Computed values

WC predicts that CuPtAgAl [F-43m, #216] has an atomic volume of 14.5 A^3/atom.

r²SCAN predicts that ordered In0.5Al0.5P0.75As0.25 [R3m, #160] ((0001) plane strained biaxially by +1.5%) has an atomic volume of 24.2 A^3/atom.

PBEsol gives Be2ZnCd2SSe4 [P1] (Cm order with 42% unlike pairs) an atomic volume of 21.4 A^3/atom.

r2SCAN+rVV10 gives the random-alloy phase of Cd0.875Cr0.125Se [P6_3mc, #186] an atomic volume of 27.8 A^3/atom.

r²SCAN predicts that YB3 [Pmc2_1, #26] has an atomic volume of 11.0 A^3/atom.

PET-MAD-S 1.6 (machine-learned potential) gives Nb3Al2 [P4/mbm] (at 20 GPa) an atomic volume of 15.3 A^3/atom.

PBEsol gives LaPt4Al3 [R-3m, #166] ((11-20) plane strained biaxially by +2.25%) an atomic volume of 17.8 A^3/atom.

r²SCAN predicts that ordered Mg0.4Cd0.4Hg0.2Te [R3m, #160] ((0001) plane strained biaxially by -3.6%) has an atomic volume of 33.2 A^3/atom.